Calculated properties

1. Ga$_4$In$_3$SbAs$_6$ in Cm: DFT-PBEsol volume of the conventional unit cell 723.5 Å³, number of atoms in the cell 28, volume per atom 25.84 Å³
2. AlHf$_2$Zr$_3$C$_2$ in P3m1: SCAN volume of the conventional unit cell 140.2 Å³, number of formula units Z 1
3. Li4BeN2 in R-3m: hybrid DFT (HSE06) volume of the conventional unit cell (hexagonal axes) 192.2 Å³, number of formula units Z 3
4. FeNiNaO$_3$ in P2$_1$/m: r2SCAN+U volume of the conventional unit cell 121.7 Å³, number of atoms in the cell 12
5. vanadium dioxide in Pca2$_1$: hybrid DFT (HSE06) volume of the conventional unit cell 116.2 Å³, number of atoms in the cell 12
6. Pd2InSn in Imma: DFT (r2SCAN) volume of the conventional unit cell (Z = 4) 299.4 Å³
7. Tl2TeO3 in P21/c: DFT (r2SCAN) volume of the conventional unit cell (Z = 4) 496.6 Å³, volume per atom 20.69 Å³
8. ZnSbSe in Pmn21: rev-vdW-DF2 volume of the conventional unit cell (6 atoms) 140.9 Å³
9. orthorhombic CaTiO3 in Pnma: DFT-PBEsol volume of the conventional unit cell (Z = 4) 219.6 Å³
10. InSc$_2$Se in R$\bar{3}$m: MS-PBEl volume of the conventional unit cell (hexagonal axes) 272.1 Å³, number of atoms in the cell 12, volume per atom 22.68 Å³
11. TlKH$_2$F$_4$ in I422: PET-MAD-S 1.6 (machine-learned potential) volume of the conventional unit cell (Z = 2) 230.5 Å³
12. hexagonal hafnium diboride: rSCAN volume of the conventional unit cell 29.64 Å³, number of atoms in the cell 3